{"formula": "ZnMgS (Zn fraction 0.0625)/Zn0.875Mg0.125S0.5Te0.5 heterojunction (substrate: GaAs(110))", "xc": "HSE06 with spin–orbit coupling", "electron barrier from the first layer into the second [eV]": -0.146, "hole barrier from the first layer into the second [eV]": -2.006, "calculated first layer's gap [eV]": 4.372, "calculated second layer's gap [eV]": 2.220}
{"formula": "orthorhombic FeNbTa", "sg": "Ima2", "xc": "DFT-r2SCAN", "elastic constant (C44) [GPa]": 57.0, "elastic constant (C55) [GPa]": 53.6, "elastic constant (C66) [GPa]": 53.1}
{"formula": "triclinic C18H12N4", "sg": "P-1", "case": "+3% biaxial strain in the (001) plane, other dimensions held", "xc": "r²SCAN+D3(BJ)", "remark": "doubtful", "hole mass (harmonic mean over directions) [m_e]": 1.005}
{"formula": "orthorhombic CuIrB", "sg": "Fdd2", "xc": "DFT-r2SCAN", "resistivity times mean free path along worst axis [×10⁻¹⁶ Ω m²]": 48.3}